Simulation summary

Crystal & Symmetry & Theory & Maximum magnetic moment on an individual atom [μ_B] & Saturation magnetic polarisation Js [T] & abs((N_↑ − N_↓)/(N_↑ + N_↓)) at EF [%] & Ferromagnetic stabilization energy relative to the lowest competing magnetic order [meV per magnetic atom] \\
\hline
MnNi3Ge2 & P2_1/m, No. 11 & DFT-r2SCAN & 3.62 & 0.00 & 0.00 & -9 \\